Compound  Space group  System  Method  Remark  Result
BaLa₂SnO₆  R3  -  DD-r²SCANH  -  calculated electronic band gap 5.8 eV
CsMnPuI₆  P312  -  r²SCAN+U+rVV10  -  distance to the convex hull 57 meV per atom; density 4.52 g/cm³; E_form (SOC) -1.245 eV/atom
Nb₄SnC₂As  P-6m2  -  r2SCAN  -  interband imaginary permittivity ε″ at 3 eV 14; interband imaginary permittivity ε″ at 5 eV 12
Zr₃Se₂Te₄  P-3m1  -  r²SCAN+D3(BJ)  -  elastic stiffness coefficient c33 38.16 GPa; elastic stiffness coefficient c44 12.94 GPa; VRH Poisson's ratio 0.211
V₂Cu₂C  R-3m  -  HSE06  -  calculated electronic band gap 0.0 eV
C₁₆H₂₈Mg₃N₂O₂₄  P-1  -  r²SCAN+rVV10  -  elastic constant C24 -3.6 GPa; elastic constant C25 2.1 GPa; elastic constant C26 22.9 GPa; elastic constant C34 -0.4 GPa; elastic constant C35 1.9 GPa; elastic constant C36 -1.2 GPa
(11-20)-oriented KLiHgF₆ surface  P312  5.4 Å thick film  HSE06  doubtful: it includes the strain energy of another functional's geometry  specific surface energy 0.0 J/m^2
Na₂BaPbSb₂  Pmc2₁  -  r²SCAN+rVV10  -  E_f -0.7 eV/atom